Calculated properties

| crystal | symmetry | system | method | remark | result |
|---|---|---|---|---|---|
| RuCl2F5 | P-1 | - | r²SCAN+rVV10 | - | transport spin polarization Pt 94 % |
| Mg2Cu on AlN(0001) | - | - | r²SCAN with HSE06 band edges | this method failed its lab check | φBn 2.57 eV; φBp 3.04 eV |
| AgNiSe2 | P63/mmc | - | r2SCAN | - | average net Bader charge per Ag atom 0.22 e; average net Bader charge per Ni atom 0.60 e; average net Bader charge per Se atom -0.41 e |
| CoPt6Ni5 | Immm | - | N12 | doubtful: it includes the strain energy of another functional's geometry | ΔEf -0.1 eV atom⁻¹ |
| K2MnSe2 | Ibam | - | HSE06 | - | computed band gap Eg 3.3 eV |
| InGa2Al2As5 | I-4m2 | uniaxial [110] strain of -3% | r2SCAN | - | wavenumber of the lowest-lying optical phonon at the Brillouin zone centre (negative if imaginary) 51.95 1/cm |
| FrSc5S8 | C2/m | - | r2SCAN | - | average net Bader charge per Fr atom 0.85 e; average net Bader charge per Sc atom 1.87 e; average net Bader charge per S atom -1.28 e |
| La2SnSb | Cmcm | - | r²SCAN+rVV10 | - | Sn–Sn nearest-neighbor distance 3.11 angstrom; dNN(La–Sb) 3.13 angstrom |